First-principles data

We ran DFT (r2SCAN) on Rh2CaSrN2 (P-4m2) and found that its worst-axis resistivity scaling figure of merit ρ0 × λ is 56.0 ×10⁻¹⁶ Ω m².
We ran DFT (r2SCAN) on orthorhombic perovskite NbSrO3 and found that its percentage change in lattice constant a for a volume change of 1% is 0.36, its per cent change in b-axis length for a unit-cell volume change of 1 per cent is 0.30 and its axial strain εc (%) at a volume strain of 1% is 0.34.
When a (20-1)-oriented CuPt3Ni2Co3 surface (C2) is calculated with DFT (r2SCAN), the WF is 5.03 eV.
We ran DFT (r2SCAN) on PuDy3Na4S8 (R-3m) and found that its splitting between the top valence band and the next same-spin band is 0.05 eV and its energy separation between the spin-up and spin-down valence-band maxima is 1.45 eV.
We ran r2SCAN+rVV10 on Ba3In2O6(001) (I4/mmm)/Sr3P4(100) (Fdd2) and found that its work of separation W_sep is 0.599 J/m², its closest atomic contact across the interface is 1.66 Å and its interfacial dipole energy is -0.495 eV.
When Cu4Y3Ca (R-3m) is calculated with DFT (r2SCAN), the G is 32.6 GPa, the Young's modulus (Y) is 83.9 GPa, the Poisson's ratio is 0.29, the mass per unit volume is 5.56 g/cm³, the B is 65.7 GPa and the AU is 0.00.
When a Ta substitutional on Mo in molybdic oxide (MoO3) (Pna2_1) (growth conditions giving the lowest defect formation energy) is calculated with r2SCAN with HSE06 band edges, the formation energy at the VBM for charge state 0 is 2.29 eV and the formation energy at the VBM for charge state -1 is 3.21 eV.
When In4RuSr (Pmma) is calculated with DFT (r2SCAN), the plasma frequency is 3.42 eV, the rms electron group velocity at EF is 4.23 ×10⁵ m/s, the resistivity–mean free path product (ρλ) is 19.5 ×10⁻¹⁶ Ω m², the plasma frequency along the direction where it is lowest is 2.54 eV, the max. plasma freq. is 4.19 eV and the ρλ along the most favorable axis is 14.1 ×10⁻¹⁶ Ω m².
When Nd7O17Se4Cl3 (P-1) is calculated with DFT (r2SCAN), the energy separation between the two highest valence bands is 0.00 eV.
We ran DFT (r2SCAN) on chromium tetraphosphide (CrP4) (Cc) and found that its largest local spin moment inside an integration sphere is 2.05 Bohr magnetons, its avg. spin splitting (VBM − 1 eV to VBM) is 0.063 eV, its mean spin-splitting energy over the first 1 eV of the unoccupied bands is 0.056 eV, its largest transport spin polarization is 15 % and its energy by which the best altermagnetic configuration is favored over the best non-altermagnetic one is 10 meV per magnetic atom.
When cadmium metagermanate ilmenite is calculated with DFT (r2SCAN), the mass per unit volume is 6.83 g/cm³, the energy relative to competing phases is 12 meV/atom and the cohesive energy per atom is 4.33 eV atom⁻¹. Measurements on CdGeO3 (diopside type, C2/c) find a density of 5.7 g/cm³ (direct density measurement).
When a (10-10)-oriented SnZn3Ca4 surface (R-3m) (6.0 Å thick film) is calculated with DFT (r2SCAN), the surface energy σ is 0.75 J/m².
When MoVTi2 (F-43m) is calculated with DFT (r2SCAN), the Fermi-level density of states is 1.19 per eV per atom.
When Cr2Sr3O8 (R-3m) is calculated with BLYP, the theoretical bandgap energy is 0.00 eV.
We ran r2SCAN shifted to the HSE06 gap on AuCaF6 (P-1) and found that its theoretical optical absorption onset relative to Eg is 0.04 eV, its direct absorption onset at α = 10 μm⁻¹ is 2.52 eV, its absorption coefficient at 589 nm from direct transitions is 0.00 per μm and its η_max of an ideal 0.5 μm thick solar cell (direct transitions only) is 7.5 %.
When PuNaRb2OF5 (I4mm) is calculated with DFT (r2SCAN), the size of the spin moment per plutonium atom with spin-orbit interaction included is 3.13 Bohr magnetons and the net μ_spin (SOC) is 3.86 μB per formula unit.
We ran PBEsol+DMFT on Fe4CrV (F-43m) and found that its largest paramagnetic-state d-shell local moment at long times is 3.496 Bohr magnetons and its instantaneous d-shell moment (maximum over sites) is 3.778 Bohr magnetons.
We ran r2SCAN+rVV10 and r2SCAN on Ba4SbAsO (I4mm) and found that its conduction-band Fröhlich electron–phonon coupling constant is 1.23, its e⁻ polaron binding energy is 26 meV, its conduction-band polaron mass is 0.33 m₀, its Fröhlich α (holes) is 1.50, its polaron binding energy Ep (holes) is 32 meV and its effective mass of the hole polaron is 0.52 m₀.
We ran DFT (r2SCAN) on Zn5AuPd4 (P4/mmm) and found that its elastic constant C11 is 215 GPa, its elastic constant C12 is 113 GPa, its elastic constant C13 is 142 GPa, its elastic constant C33 is 169 GPa, its elastic constant C44 is 72.0 GPa and its elastic constant C66 is 52.9 GPa.
When HgSb4S8 (C2/c) is calculated with r2SCAN+D3, the electronic part of the relative permittivity (εel) is 10.2. In the lab, it shows an electronic permittivity of 7 (livingstonite, 295 K).
We ran DFT (r2SCAN) on Ni4Zr3Si2 (P-62m) and found that its avg. Bader charge (Zr) is 1.58 e, its avg. Bader charge (Ni) is -0.61 e and its avg. Bader charge (Si) is -1.14 e.
When Sc3In3TiSe8 (R-3m) is calculated with r2SCAN+rVV10, the minimum Ti–Se interatomic distance is 2.61 Å, the minimum Sc–Se interatomic distance is 2.69 Å and the minimum In–Se interatomic distance is 3.12 Å.
When TlBiP2S7 (P21/c) is calculated with r2SCAN shifted to the HSE06 gap + spin-orbit coupling, the theoretical optical absorption onset relative to Eg is 0.13 eV, the direct absorption onset at α = 10 μm⁻¹ is 2.75 eV, the absorption coefficient at 589 nm from direct transitions is 0.00 per μm and the η_max of an ideal 0.5 μm thick solar cell (direct transitions only) is 12.5 %.
When RbKLiAs (P21/m) is calculated with DFT (r2SCAN), the atomic volume is 31.9 Å³ per atom.